rhombohedral PaOTeBr (R3m)
functional: hybrid DFT (HSE06)
calculated layer band gap: 0.95 eV

TiP2O6F2 (P-3)
functional: hybrid DFT (HSE06)
calculated layer band gap: 5.09 eV

orthorhombic CrSI (Pmmn)
functional: r2SCAN+rVV10
calculated layer band gap: 0.95 eV
calculated layer least direct gap within one spin: 1.05 eV
calculated layer band gap with spin-orbit coupling: 0.78 eV

orthorhombic BiO(NO3) (Aem2)
functional: hybrid DFT (HSE06)
calculated layer band gap: 4.35 eV